Computed values

* rhombohedral AuO2Sc (space group R-3m), at 300 kelvin: DFT-r2SCAN frequency below which phonons contribute 50% of κ_L in 100 nm grains 113 1/cm, frequency below which phonons contribute 90% of κ_L in 100 nm grains 296 1/cm
* monoclinic KN2Np (space group C2/m), at 600 kelvin: DFT-r2SCAN frequency below which phonons contribute 50% of κ_L in 100 nm grains 86 1/cm, frequency below which phonons contribute 90% of κ_L in 100 nm grains 332 1/cm
* triclinic B2BaGeSe6 (space group P1), at 300 kelvin: DFT-r2SCAN frequency below which phonons contribute 50% of κ_L in 100 nm grains 41 1/cm, frequency below which phonons contribute 90% of κ_L in 100 nm grains 128 1/cm
* Mg2TeS (space group R3m), at 300 K: r2SCAN+rVV10 frequency below which phonons contribute 50% of κ_L in 100 nm grains 66 1/cm, frequency below which phonons contribute 90% of κ_L in 100 nm grains 150 1/cm
* GaAlS3 (space group Cmc21), at 600 K: r2SCAN+rVV10 frequency below which phonons contribute 50% of κ_L in 100 nm grains 82 1/cm, frequency below which phonons contribute 90% of κ_L in 100 nm grains 175 1/cm
* monoclinic CdCl2OPb (space group P21/c), at 300 kelvin: DFT-r2SCAN frequency below which phonons contribute 50% of κ_L in 100 nm grains 31 1/cm, frequency below which phonons contribute 90% of κ_L in 100 nm grains 346 1/cm
* tetragonal F8PbSr3 (space group I4/mmm), at 300 kelvin: DFT-r2SCAN frequency below which phonons contribute 50% of κ_L in 100 nm grains 59 1/cm, frequency below which phonons contribute 90% of κ_L in 100 nm grains 214 1/cm
* orthorhombic BBa2FN2 (space group Pnma), at 300 kelvin: DFT-r2SCAN frequency below which phonons contribute 90% of κ_L in 100 nm grains 107 1/cm